Simulation summary

Compound; Symmetry; Functional; Result
H6 K2 Mg1 Ru1; P-3m1; r²SCAN; "effective mass of electrons in the (001) plane 1.1 m_0; m_e* along c 0.77 m_0"
Br8 Ga2 U1; C2/m; r2SCAN+rVV10; "electron effective mass at 16° from the normal to the ab plane 4.8 m_0; electron effective mass m_e* along the b direction 14 m_0; electron mass 16° off the a-axis 29 m_0"
CsH2PO2; Pnma; r²SCAN; "electron m* (∥ a) 0.71 m_0; electron effective mass m_e* along the b direction 2.1 m_0; m_e* along c 3.3 m_0"
Ba5SiO4Br6; C2/c; r2SCAN+rVV10; "m_e* (4° from [10−1]) 0.47 m_0; m_e* (9° from [101]) 0.70 m_0; electron effective mass m_e* along the b direction 0.75 m_0"
Na2CeAcTe4; P2/m; r2SCAN+rVV10; "electron effective mass m_e* along the b direction 12 m_0; effective electron mass at 5° to the c direction 35 m_0"
Ba3CdPu2O9; P-3m1; r²SCAN; effective mass of electrons in the (001) plane 22 m_0
Li2YAcTe4; P2/m; r2SCAN+rVV10; "m_e* along c 0.38 m_0; electron effective mass m_e* along the b direction 0.44 m_0; electron effective mass m* parallel to the reciprocal axis a* 0.58 m_0"
Al1 N3 Sr3; P6₃/m; r²SCAN; "effective mass of electrons in the (001) plane 0.21 m_0; m_e* along c 0.42 m_0"